DFT results

Task: estimate the r2SCAN result for indium dissolved at low concentration in C5 Hf1 Ti5 (space group No. 12).
Answer: heat of solution of In 2.64 eV, heat of solution of In at saturation 3.34 eV and change of volume by one atom of In 4.9 Å³

Q: What does the study of adsorption in the RPA (on RPBE's orbitals and structures) give for the Dy1 Ge2 Rh2 (001) surface (space group No. 139)?
A: The energy of CO on one atom less that at its best other site, in the RPA is 0.21 eV.